First-principles data

monoclinic rubidium cerium uranium sulfide (Rb3Ce2US6) (C2/m, #12)
functional: DFT-HSE06
theoretical band gap: 1.21 eV